DFT results

When Ni2PdTiO6 (#146) is calculated with r²SCAN+U and HSE06 (remark: signs depend on the cell's orientation), the piezoelectric matrix element e11 (stress-charge form) is -0.06 C/m², the piezoelectric matrix element e14 (stress-charge form) is -0.61 C/m², the piezoelectric matrix element e15 (stress-charge form) is 1.14 C/m², the piezoelectric matrix element e22 (stress-charge form) is 0.42 C/m², the piezoelectric matrix element e31 (stress-charge form) is 0.32 C/m² and the piezoelectric matrix element e33 (stress-charge form) is 1.33 C/m². We ran DFT-r2SCAN on Na3MoO3N (#31) (remark: signs depend on the cell's orientation) and found that its piezoelectric matrix element e15 (stress-charge form) is 0.16 C/m², its piezoelectric matrix element e24 (stress-charge form) is 0.19 C/m², its piezoelectric matrix element e31 (stress-charge form) is 0.29 C/m², its piezoelectric matrix element e32 (stress-charge form) is 0.23 C/m² and its piezoelectric matrix element e33 (stress-charge form) is -0.71 C/m². When HgZn2Te3 (#9) is calculated with r²SCAN+rVV10 and r²SCAN (remark: signs depend on the cell's orientation), the piezoelectric matrix element e11 (stress-charge form) is -0.03 C/m², the piezoelectric matrix element e12 (stress-charge form) is 0.02 C/m², the piezoelectric matrix element e13 (stress-charge form) is 0.00 C/m², the piezoelectric matrix element e15 (stress-charge form) is -0.02 C/m², the piezoelectric matrix element e24 (stress-charge form) is -0.04 C/m² and the piezoelectric matrix element e26 (stress-charge form) is 0.03 C/m². We ran DFT-r2SCAN on Cu2HgSiSe2S2 (#5) (remark: signs depend on the cell's orientation) and found that its piezoelectric matrix element e14 (stress-charge form) is 0.08 C/m², its piezoelectric matrix element e16 (stress-charge form) is 0.19 C/m², its piezoelectric matrix element e21 (stress-charge form) is 0.45 C/m², its piezoelectric matrix element e22 (stress-charge form) is 0.08 C/m², its piezoelectric matrix element e23 (stress-charge form) is -0.29 C/m² and its piezoelectric matrix element e25 (stress-charge form) is -0.28 C/m². When Zn3InAlO6 (#160) is calculated with DFT-r2SCAN (remark: signs depend on the cell's orientation), the piezoelectric matrix element e15 (stress-charge form) is -0.12 C/m², the piezoelectric matrix element e22 (stress-charge form) is 0.12 C/m², the piezoelectric matrix element e31 (stress-charge form) is -0.09 C/m² and the piezoelectric matrix element e33 (stress-charge form) is 0.31 C/m². We ran PBEsol+U on BaV3(BO3)4 (#1) (remark: signs depend on the cell's orientation) and found that its piezoelectric matrix element e31 (stress-charge form) is 0.03 C/m², its piezoelectric matrix element e32 (stress-charge form) is -0.30 C/m², its piezoelectric matrix element e33 (stress-charge form) is -0.83 C/m², its piezoelectric matrix element e34 (stress-charge form) is 0.43 C/m², its piezoelectric matrix element e35 (stress-charge form) is -0.29 C/m² and its piezoelectric matrix element e36 (stress-charge form) is -0.16 C/m². When CeZrF7 (#4) is calculated with r²SCAN+U and HSE06 (remark: signs depend on the cell's orientation), the piezoelectric matrix element e34 (stress-charge form) is -0.01 C/m² and the piezoelectric matrix element e36 (stress-charge form) is 0.07 C/m². We ran r²SCAN+rVV10 and r²SCAN on BaCaAuBi (#216) (remark: signs depend on the cell's orientation) and found that its piezoelectric matrix element e14 (stress-charge form) is 0.34 C/m². We ran DFT-r2SCAN on Na2GeO3 (#36) (remark: signs depend on the cell's orientation) and found that its piezoelectric matrix element e15 (stress-charge form) is 0.11 C/m², its piezoelectric matrix element e24 (stress-charge form) is 0.12 C/m², its piezoelectric matrix element e31 (stress-charge form) is 0.19 C/m², its piezoelectric matrix element e32 (stress-charge form) is 0.24 C/m² and its piezoelectric matrix element e33 (stress-charge form) is -0.92 C/m². When ordered GaAs0.75P0.25 (#215) is calculated with DFT-r2SCAN (remark: signs depend on the cell's orientation), the piezoelectric matrix element e14 (stress-charge form) is 0.22 C/m².